Calculated properties

crystal	symmetry	system	method	result
bixbyite indium(III) oxide	-	indium-site beryllium, on the 24d position, fractional coordinates 0.28, 0, 0.25	r2SCAN with HSE06 band edges	ZPL (e⁻ capture at q = 0) 1.23 eV; ⟨ħω⟩ (e⁻ capture, initial q = 0) 49 meV; classical nonradiative multiphonon (NMP) barrier for electron capture in charge state 0 0.03 eV
Sr3CaRu2O9	P21/c	-	r²SCAN	bulk-to-shear modulus ratio 2.07; longitudinal wave speed c_L 6.44 km s⁻¹; transverse speed of sound 3.49 km s⁻¹; average speed of sound 3.90 km s⁻¹; Debye temperature θ_D 492 K; glass limit of κ_lat 1.3 W/mK